Within r²SCAN+rVV10, C6H10F6N2Si (P2/c) is found to have an energy above hull of 125 meV/atom, a cohesive energy of 4.67 eV/atom and a density of 1.86 g/cm³.